{"compound": "cubic MgTiIrAl", "space_group": "F-43m", "system": "Si_Al defect, growth conditions giving the lowest defect formation energy", "method": "r2SCAN with HSE06 band edges", "charge-state +1 formation energy (E_F at the VB maximum) [eV]": 0.11, "charge-state 0 formation energy (E_F at the VB maximum) [eV]": 1.72}
{"compound": "rhombohedral YZnPO", "space_group": "R-3m", "system": "Mg_Y defect, growth conditions giving the lowest defect formation energy", "method": "r2SCAN with HSE06 band edges", "charge-state 0 formation energy (E_F at the VB maximum) [eV]": 1.73, "charge-state -1 formation energy (E_F at the VB maximum) [eV]": 1.75}
{"compound": "tetragonal Ba2YTaO6", "space_group": "I4/m", "system": "N_O defect, at (0, 0, 0.26), Wyckoff 4e, for the growth condition that minimizes the defect's E_f", "method": "r2SCAN with HSE06 band edges", "charge-state +2 formation energy (E_F at the VB maximum) [eV]": -1.28, "charge-state 0 formation energy (E_F at the VB maximum) [eV]": 1.93, "charge-state -1 formation energy (E_F at the VB maximum) [eV]": 3.92}
{"compound": "rhombohedral HgCdTeSe", "space_group": "R3m", "system": "vanadium on the Cd site, growth conditions giving the lowest defect formation energy", "method": "r2SCAN+rVV10 with HSE06 band edges", "remark": "further charges may be stable", "charge-state +1 formation energy (E_F at the VB maximum) [eV]": 0.91, "charge-state 0 formation energy (E_F at the VB maximum) [eV]": 1.27}
{"compound": "monoclinic Zn3Te2Se", "space_group": "Cc", "system": "Se_i defect, growth conditions giving the lowest defect formation energy", "method": "r2SCAN+rVV10 with HSE06 band edges", "charge-state +2 formation energy (E_F at the VB maximum) [eV]": 2.11, "charge-state +1 formation energy (E_F at the VB maximum) [eV]": 2.31, "charge-state 0 formation energy (E_F at the VB maximum) [eV]": 2.57, "charge-state -1 formation energy (E_F at the VB maximum) [eV]": 4.75, "charge-state -2 formation energy (E_F at the VB maximum) [eV]": 6.95}
{"compound": "Li2Pt(IO3)6", "space_group": "P3", "system": "N on O's site, site 3d at 0.53 0.39 0.32, in equilibrium with the phases into which the crystal would decompose", "method": "r2SCAN with HSE06 band edges", "charge-state +3 formation energy (E_F at the VB maximum) [eV]": 0.62, "charge-state +2 formation energy (E_F at the VB maximum) [eV]": 1.62, "charge-state +1 formation energy (E_F at the VB maximum) [eV]": 2.90, "charge-state 0 formation energy (E_F at the VB maximum) [eV]": 4.42, "charge-state -1 formation energy (E_F at the VB maximum) [eV]": 6.65}
{"compound": "β-K2CO3", "system": "Na_K defect, under growth conditions most conducive to the defect, on the 4a site at (0, 0, 0)", "method": "r2SCAN with HSE06 band edges", "charge-state +1 formation energy (E_F at the VB maximum) [eV]": -1.18, "charge-state 0 formation energy (E_F at the VB maximum) [eV]": -0.04, "charge-state -1 formation energy (E_F at the VB maximum) [eV]": 5.88, "charge-state -2 formation energy (E_F at the VB maximum) [eV]": 12.35}
{"compound": "cubic Ca2AuSb", "space_group": "Fm-3m", "system": "C_Sb defect, growth conditions giving the lowest defect formation energy", "method": "r2SCAN+rVV10 with HSE06 band edges", "charge-state 0 formation energy (E_F at the VB maximum) [eV]": 3.74, "charge-state -1 formation energy (E_F at the VB maximum) [eV]": 3.74}
{"compound": "monoclinic AgMnO4", "space_group": "P21/c", "system": "V_Mn defect, μ_i fixed by the host's decomposition phases", "method": "r2SCAN with HSE06 band edges", "charge-state -1 formation energy (E_F at the VB maximum) [eV]": 3.31}
{"compound": "InAlN2", "space_group": "Pna21", "system": "interstitial Al, in equilibrium with the phases into which the crystal would decompose", "method": "r2SCAN with HSE06 band edges", "remark": "further charges may be stable", "charge-state +3 formation energy (E_F at the VB maximum) [eV]": 0.23, "charge-state +2 formation energy (E_F at the VB maximum) [eV]": 2.57, "charge-state +1 formation energy (E_F at the VB maximum) [eV]": 5.20, "charge-state 0 formation energy (E_F at the VB maximum) [eV]": 7.95}
{"compound": "NaAgZnF4", "space_group": "Imma", "system": "Na on Ag's site, in the growth that favours it most", "method": "r2SCAN with HSE06 band edges", "remark": "Its formation energy is below zero at every Fermi level, so either the crystal takes up this defect in bulk, or a competing phase that would limit it isn't listed", "charge-state 0 formation energy (E_F at the VB maximum) [eV]": -0.14}
{"compound": "tetragonal Al2CS", "space_group": "I-42d", "system": "C_Al defect, growth conditions giving the lowest defect formation energy", "method": "r2SCAN with HSE06 band edges", "remark": "further charges may be stable", "charge-state +1 formation energy (E_F at the VB maximum) [eV]": 1.75, "charge-state -1 formation energy (E_F at the VB maximum) [eV]": 6.82}